{"compound": "GaAlSb2", "space_group": "R3m", "system": "carriers: electrons, level: amset-hse06, length: 16, thickness: 5, oxide: 1, gates: 2, supply: 0.7, off: -8", "method": "HSE06", "μ_n along the channel [cm2/V·s]": 8000, "polar optical phonon scattering rate of channel electrons [per ps]": 2.6}